First-principles data

[r2SCAN+U] MgCoGeO4 (space group Imma, orthorhombic): net magnetization = 0.00 Bohr magnetons per atom